Calculated properties

LiSr2Al(CN2)4 (C2/c) by HSE06 → electronic permittivity 3.01, refractive index 1.74, birefringence 0.449, reflectance below the gap 0.072, electronic polarisability 21.7 Å³ per formula unit
Ba2SeO5 (I4mm) by HSE06 → electronic permittivity 3.06, refractive index 1.75, birefringence 0.053, reflectance below the gap 0.074, electronic polarisability 13.3 Å³ per formula unit
KSnAs (P63mc) by r2SCAN and r2SCAN+rVV10 → electronic permittivity 8.75, ionic permittivity 2.38, refractive index 2.96, birefringence 0.673, reflectance below the gap 0.245, electronic polarisability 16.0 Å³ per formula unit
LiCdBO3 (lithium cadmium borate) (P-6) by HSE06 → electronic permittivity 3.01, refractive index 1.74, birefringence 0.066, reflectance below the gap 0.072, electronic polarisability 6.22 Å³ per formula unit
Zn2AlCr3Se8 (R-3m) by HSE06 → electronic permittivity 8.34, refractive index 2.89, birefringence 0.078, reflectance below the gap 0.236, electronic polarisability 49.7 Å³ per formula unit
NiTi(PO4)2 (P21/m) by HSE06 → electronic permittivity 3.41, refractive index 1.85, birefringence 0.050, reflectance below the gap 0.088, electronic polarisability 14.6 Å³ per formula unit
TlCoCl3 (thallium cobalt trichloride) (P63/mmc) by r2SCAN+U and HSE06 → electronic permittivity 3.71, refractive index 1.93, birefringence 0.025, reflectance below the gap 0.100, electronic polarisability 14.0 Å³ per formula unit, highest polar longitudinal frequency 279 cm-1
BaIn2Se2S2 (Cccm) by r2SCAN and r2SCAN+rVV10 → electronic permittivity 5.31, ionic permittivity 3.87, refractive index 2.30, birefringence 0.327, reflectance below the gap 0.156, electronic polarisability 29.1 Å³ per formula unit